Computed values

crystal  space group  system  theory  remark  result
YCuSe2  C2/m, monoclinic  Se self-interstitial  r²SCAN with HSE06 band edges  further charges may be stable  ZPL for capture of a valence-band hole (initial charge state -1) 1.67 eV; relaxation energy for hole capture in charge state -1 0.78 eV; average phonon energy for hole capture in charge state -1 16 meV; Huang–Rhys factor S (lower bound, hole capture, q = -1) 49.4; classical barrier for nonradiative hole capture in charge state -1 0.25 eV; vertical emission energy for radiative hole capture by the -1 state 0.88 eV
As2Se2S  C2/m, monoclinic  Se-on-S antisite defect  r²SCAN+rVV10 with HSE06 band edges  -  zero-phonon line (ZPL) for electron capture at q = -1 0.61 eV; Franck-Condon shift d_FC for capture of an electron by a center of charge -1 0.44 eV; average phonon energy for electron capture in charge state -1 19 meV; lower bound on the electron–phonon coupling strength (Huang–Rhys S) for electron capture at defect charge -1 23.3; classical electron capture barrier for charge state -1 0.02 eV
MoO3-II  P21/m  F on O's site, site 2e at 0.6 0.25 0.18  DD-RSH-CAM  -  ZPL for capture of a valence-band hole (initial charge state 0) 2.85 eV; relaxation energy for hole capture in charge state 0 0.76 eV; average phonon energy for hole capture in charge state 0 93 meV; Huang–Rhys factor S (lower bound, hole capture, q = 0) 8.2; classical barrier for nonradiative hole capture in charge state 0 1.43 eV; vertical emission energy for radiative hole capture by the 0 state 2.09 eV
pseudobrookite-type MgTi2O5  -  O vacancy, Wyckoff position 8f (0, 0.05, 0.11)  r²SCAN with HSE06 band edges  further charges may be stable  ZPL for capture of a valence-band hole (initial charge state +1) 3.70 eV; relaxation energy for hole capture in charge state +1 0.99 eV; average phonon energy for hole capture in charge state +1 86 meV; Huang–Rhys factor S (lower bound, hole capture, q = +1) 11.5; classical barrier for nonradiative hole capture in charge state +1 1.86 eV; vertical emission energy for radiative hole capture by the +1 state 2.71 eV
CaAl2SiO6  Cc, monoclinic  Al-on-Ca antisite defect  r²SCAN with HSE06 band edges  -  ZPL for capture of a valence-band hole (initial charge state 0) 4.97 eV; relaxation energy for hole capture in charge state 0 1.99 eV; average phonon energy for hole capture in charge state 0 49 meV; Huang–Rhys factor S (lower bound, hole capture, q = 0) 40.4; classical barrier for nonradiative hole capture in charge state 0 1.12 eV; vertical emission energy for radiative hole capture by the 0 state 2.98 eV
Zn3TeS2  Cc, monoclinic  S-on-Zn antisite defect, on the 4a site, fractional coordinates 0.04, 0.4, 0.03  r²SCAN with HSE06 band edges  -  zero-phonon line (ZPL) for electron capture at q = -1 0.91 eV; Franck-Condon shift d_FC for capture of an electron by a center of charge -1 0.31 eV; average phonon energy for electron capture in charge state -1 26 meV; lower bound on the electron–phonon coupling strength (Huang–Rhys S) for electron capture at defect charge -1 12.2; classical electron capture barrier for charge state -1 0.29 eV; PL band maximum ħω_max for radiative capture of a CBM electron in charge state -1 0.60 eV
orthorhombic YAlO3  -  Si incorporated on the Al sublattice  r²SCAN with HSE06 band edges  -  ZPL for capture of a valence-band hole (initial charge state -3) 6.14 eV; relaxation energy for hole capture in charge state -3 1.18 eV; average phonon energy for hole capture in charge state -3 60 meV; Huang–Rhys factor S (lower bound, hole capture, q = -3) 19.7; vertical emission energy for radiative hole capture by the -3 state 4.96 eV
SrWO4  P4/nbm  F on O's site  r²SCAN with HSE06 band edges  further charges may be stable  ZPL for capture of a valence-band hole (initial charge state 0) 4.17 eV; relaxation energy for hole capture in charge state 0 0.69 eV; average phonon energy for hole capture in charge state 0 87 meV; Huang–Rhys factor S (lower bound, hole capture, q = 0) 7.9; classical barrier for nonradiative hole capture in charge state 0 4.43 eV; vertical emission energy for radiative hole capture by the 0 state 3.48 eV